Calculated properties

* SnH5C2PO3 (Cc): r2SCAN+rVV10 isochoric heat capacity (50 K) 36 J/(mol K), isochoric heat capacity (100 K) 70 J/(mol K), isochoric heat capacity (200 K) 112 J/(mol K), isochoric heat capacity (298 K) 140 J/(mol K), isochoric heat capacity (600 K) 203 J/(mol K), isochoric heat capacity (1000 K) 242 J/(mol K)
* Cs2NaVCl6 (Fm-3m): r2SCAN+U+rVV10 isochoric heat capacity (50 K) 101 J/(mol K), isochoric heat capacity (100 K) 174 J/(mol K), isochoric heat capacity (200 K) 223 J/(mol K), isochoric heat capacity (298 K) 237 J/(mol K), isochoric heat capacity (600 K) 246 J/(mol K), isochoric heat capacity (1000 K) 248 J/(mol K)
* C2HfNb2 (R-3m): PBEsol+DMFT electronic heat capacity coefficient γ 3.420 mJ/(mol K²)
* B2CNdRh2 (I4/mmm): r2SCAN energy above hull 0.0 meV/atom, states at Fermi level 0.32 per eV per atom, unenhanced Sommerfeld coefficient 4.50 mJ/(mol K²), density 8.39 g/cm³